{"formula": "BaInCr2O8", "sg": "P-3", "xc": "r²SCAN+U", "energy above hull [meV/atom]": 86, "states at Fermi level [per eV per atom]": 0.42, "unenhanced Sommerfeld coefficient [mJ/(mol K²)]": 11.8, "density [g/cm³]": 4.38}
{"formula": "VNi3Ir", "sg": "No. 8", "xc": "r²SCAN", "energy above hull [meV/atom]": 56, "cohesive energy [eV/atom]": 5.36, "states at Fermi level [per eV per atom]": 1.06, "unenhanced Sommerfeld coefficient [mJ/(mol K²)]": 12.45, "density [g/cm³]": 11.86, "formation energy with spin-orbit coupling [eV/atom]": -0.215}
{"formula": "Y5ScAl4", "sg": "P4/mmm", "xc": "r²SCAN", "energy above hull [meV/atom]": 58, "cohesive energy [eV/atom]": 4.25, "states at Fermi level [per eV per atom]": 0.38, "unenhanced Sommerfeld coefficient [mJ/(mol K²)]": 9.0, "density [g/cm³]": 4.02}
{"formula": "LaAc4S5", "sg": "No. 87", "xc": "r²SCAN+rVV10", "energy above hull [meV/atom]": 5, "cohesive energy [eV/atom]": 5.85, "states at Fermi level [per eV per atom]": 0.53, "unenhanced Sommerfeld coefficient [mJ/(mol K²)]": 12.5, "density [g/cm³]": 7.29, "formation energy with spin-orbit coupling [eV/atom]": -2.346}
{"formula": "SrSc2Ni9", "sg": "No. 166", "xc": "r²SCAN", "energy above hull [meV/atom]": 37, "cohesive energy [eV/atom]": 4.56, "states at Fermi level [per eV per atom]": 0.76, "unenhanced Sommerfeld coefficient [mJ/(mol K²)]": 21.4, "density [g/cm³]": 7.17}
{"formula": "Mg2Ru5P3", "sg": "No. 36", "xc": "r²SCAN", "energy above hull [meV/atom]": 41, "cohesive energy [eV/atom]": 5.04, "states at Fermi level [per eV per atom]": 0.37, "unenhanced Sommerfeld coefficient [mJ/(mol K²)]": 8.7, "density [g/cm³]": 7.80}
{"formula": "Sc2CrCo3", "sg": "No. 194", "xc": "r²SCAN", "energy above hull [meV/atom]": 114, "cohesive energy [eV/atom]": 4.41, "states at Fermi level [per eV per atom]": 0.79, "unenhanced Sommerfeld coefficient [mJ/(mol K²)]": 11.22, "density [g/cm³]": 6.09}
{"formula": "KAgBr3", "sg": "No. 167", "xc": "r²SCAN+rVV10", "energy above hull [meV/atom]": 9, "cohesive energy [eV/atom]": 2.71, "states at Fermi level [per eV per atom]": 0.26, "unenhanced Sommerfeld coefficient [mJ/(mol K²)]": 3.10, "density [g/cm³]": 4.38}
{"formula": "ScMgB", "sg": "No. 166", "xc": "r²SCAN", "energy above hull [meV/atom]": 23, "cohesive energy [eV/atom]": 4.42, "states at Fermi level [per eV per atom]": 0.66, "unenhanced Sommerfeld coefficient [mJ/(mol K²)]": 4.68, "density [g/cm³]": 2.65}
{"formula": "CaB6", "sg": "No. 221", "xc": "r²SCAN", "energy above hull [meV/atom]": 0.0, "cohesive energy [eV/atom]": 6.08, "states at Fermi level [per eV per atom]": 0.015, "unenhanced Sommerfeld coefficient [mJ/(mol K²)]": 0.28, "density [g/cm³]": 2.46, "experiment": "density 2.49 g/cm³ (cubic)"}
{"formula": "Sr2Au2Sn", "sg": "Immm", "xc": "r²SCAN", "energy above hull [meV/atom]": 14, "cohesive energy [eV/atom]": 3.54, "states at Fermi level [per eV per atom]": 0.26, "unenhanced Sommerfeld coefficient [mJ/(mol K²)]": 3.10, "density [g/cm³]": 8.32, "formation energy with spin-orbit coupling [eV/atom]": -0.802}
{"formula": "Mg5CuAg2", "sg": "No. 55", "xc": "r²SCAN", "energy above hull [meV/atom]": 36, "cohesive energy [eV/atom]": 2.39, "states at Fermi level [per eV per atom]": 0.30, "unenhanced Sommerfeld coefficient [mJ/(mol K²)]": 5.60, "density [g/cm³]": 4.55}